[DFT-PBEsol] HfZr3Al2C2 [P3m1]: density of states within about 0.4 eV of the Fermi level = 0.383 states/eV per atom
[r2SCAN+SOC] O3-type NaS₂Ti: orbital moments (spins along a, Ti) = -0.017 μB